compound & space group & functional & result \\
\hline
Ti₂SrBaO₆ & Fm-3m, cubic & PBE & unit cell volume (40 atoms) 507.9 Å³ \\
stannite SnCdCu₂Se₄ & - & r2SCAN+rVV10 & unit cell volume 386.9 Å³; number of atoms in the cell 16 \\
VB₂ & R-3m, rhombohedral & LDA & unit cell volume (hexagonal axes, 9 atoms) 76.31 Å³ \\
Zn₂HfBa & P4/mmm, tetragonal & PBE & unit cell volume 95.51 Å³; number of atoms in the cell 4; volume per atom 23.88 Å³ \\